Crystal, Symmetry, Theory, "Size of the spin moment μ_S per ytterbium atom with spin-orbit interaction, neglecting the 4f moments on praseodymium [μ_B]"
YbPrSe₃, Cmcm, r2SCAN+rVV10, 0.54